Computed values

We ran r2SCAN on the calcium iridium nitride Ca$_7$IrN$_6$ in Ibam and found that its net moment per formula unit is 0.00 μB.

When WMnGaC in P-6m2 is calculated with r2SCAN (remark: another spin order may be lower), the net moment per formula unit is 2.33 μB.